compound	symmetry	case	method	remark	result
LaSbS2Br2	No. 14	oxygen dopant on a bromine site, site 4e at 0.34 0.18 0.66, in the growth that favours it most	r2SCAN+rVV10 with HSE06 band edges	-	formation energy with Fermi level at valence band top (charge +1) 1.42 eV; formation energy with Fermi level at valence band top (charge -1) 2.64 eV
Y2SiO5	P21/c	Fe on Y's site, site 4e at 0.03 0.13 0.23, in the growth that favours it most	r2SCAN with HSE06 band edges	-	formation energy with Fermi level at valence band top (charge -3) 16.45 eV
Y2Se3	No. 70	nitrogen dopant on a selenium site, site 32h at 0.12 0.37 0.21, in the growth that favours it most	r2SCAN+rVV10 with HSE06 band edges	further charges may be stable	formation energy with Fermi level at valence band top (charge +1) 2.69 eV; formation energy with Fermi level at valence band top (charge 0) 2.54 eV; formation energy with Fermi level at valence band top (charge -1) 2.59 eV
Ca2Pb	Pnma	Ca vacancy, site 4c at 0.16 0.25 0.57, in the growth that favours it most	r2SCAN with HSE06 band edges	further charges may be stable	formation energy with Fermi level at valence band top (charge -2) 1.04 eV
Zn4TeSe3	No. 160	fluorine dopant on a selenium site, site 3a at 0 0 0.56, in the growth that favours it most	r2SCAN+rVV10 with HSE06 band edges	-	formation energy with Fermi level at valence band top (charge +1) 0.86 eV; formation energy with Fermi level at valence band top (charge -1) 2.88 eV
CaAl4S7	No. 31	aluminum-on-sulfur antisite defect, site 4b at 0.24 0.82 0.35, in the growth that favours it most	r2SCAN with HSE06 band edges	further charges may be stable	formation energy with Fermi level at valence band top (charge +3) -3.67 eV; formation energy with Fermi level at valence band top (charge +2) -1.12 eV; formation energy with Fermi level at valence band top (charge +1) 0.17 eV; formation energy with Fermi level at valence band top (charge 0) 2.99 eV; formation energy with Fermi level at valence band top (charge -1) 5.80 eV; formation energy with Fermi level at valence band top (charge -2) 9.79 eV
Sr2GaGeN	No. 11	hydrogen in an interstitial position, in the growth that favours it most	r2SCAN with HSE06 band edges	-	formation energy with Fermi level at valence band top (charge +1) 0.56 eV; formation energy with Fermi level at valence band top (charge -1) 1.25 eV
pseudocubic Si3P4	No. 215	aluminum dopant on a silicon site, in the growth that favours it most	r2SCAN with HSE06 band edges	-	formation energy with Fermi level at valence band top (charge 0) 1.40 eV; formation energy with Fermi level at valence band top (charge -1) 1.43 eV
Ca4NiO6	No. 167	oxygen interstitial, in equilibrium with the phases into which the crystal would decompose	r2SCAN with HSE06 band edges	further charges may be stable	formation energy with Fermi level at valence band top (charge +2) 1.20 eV; formation energy with Fermi level at valence band top (charge +1) 1.21 eV; formation energy with Fermi level at valence band top (charge 0) 1.79 eV
wurtzite AlN	-	gold in an interstitial position, in the growth that favours it most	r2SCAN with HSE06 band edges	further charges may be stable	formation energy with Fermi level at valence band top (charge +4) 5.28 eV; formation energy with Fermi level at valence band top (charge +3) 5.13 eV; formation energy with Fermi level at valence band top (charge -3) 26.51 eV
hexagonal delafossite CuScO2	-	magnesium dopant on a scandium site, in the growth that favours it most	r2SCAN with HSE06 band edges	further charges may be stable	formation energy with Fermi level at valence band top (charge -1) 1.18 eV
beta-Zn2P2O7	No. 12	copper dopant on a zinc site, in the growth that favours it most	r2SCAN with HSE06 band edges	-	formation energy with Fermi level at valence band top (charge -1) 3.88 eV